[r2SCAN] TiIrO4 [Cmmm]: unit cell volume (12 atoms) = 127.2 Å³
[r2SCAN] orthorhombic Mg5In2 intermetallic [Ibam, no. 72]: conventional cell volume (Z = 4) = 640.4 Å³, volume per atom = 22.87 Å³
[MS0] tetragonal LaRh2Si2P [I4/mmm, no. 139]: unit cell volume = 228.6 Å³, number of formula units Z = 2, volume per atom = 19.05 Å³
[r2SCAN+U+rVV10] orthorhombic cobalt platinum oxide (CoPt3O6) [Cmmm, no. 65]: unit cell volume = 221.4 Å³, number of atoms in the cell = 20
[WC] rhombohedral copper indium telluride (CuInTe2) [R-3m, no. 166]: unit cell volume (hexagonal axes) = 292.5 Å³, number of formula units Z = 3
[r2SCAN] tetragonal CuBe4 intermetallic [I-4, no. 82]: unit cell volume (Z = 12) = 512.4 Å³, volume per atom = 8.540 Å³
[PBEsol] monoclinic Ir3Te2Se4 [Cm, no. 8]: cell volume (Z = 2) = 367.3 Å³
[HSE06] tetragonal manganese selenide (MnSe) [P4/nmm, no. 129]: unit cell volume = 109.2 Å³, number of atoms in the cell = 4, volume per atom = 27.31 Å³
[r2SCAN+rVV10] triclinic TlTaI2Cl6 [P-1, no. 2]: unit-cell volume = 300.7 Å³, number of formula units Z = 1, volume per atom = 30.07 Å³
[PBE] CsCl-type NaCl: unit cell volume (Z = 1) = 42.86 Å³
[r2SCAN] rhombohedral cadmium mercury zinc sulfide (CdHgZn2S4) [R3m, no. 160]: unit-cell volume (hexagonal axes) = 540.2 Å³, number of atoms in the cell = 24
[PBE] hexagonal potassium zinc sulfide (K6ZnS4) [P63mc, no. 186]: cell volume V = 652.1 Å³, number of formula units Z = 2
[PBEsol] Mg3Zn3SeTe5 [P3m1]: volume of the unit cell = 353.8 Å³, number of formula units Z = 1
[PET-OMat-S (machine-learned potential)] orthorhombic W2SeS6O3 [Cmmm, no. 65]: volume of the unit cell (Z = 2) = 547.4 Å³, volume per atom = 22.81 Å³
[r2SCAN] Pb4CdSe2Te3 [R3m]: cell volume V (hexagonal axes) = 937.1 Å³, number of formula units Z = 3
[r2SCAN] Sr2FeO3F [P4/nmm]: unit cell volume (14 atoms) = 195.2 Å³, volume per atom = 13.94 Å³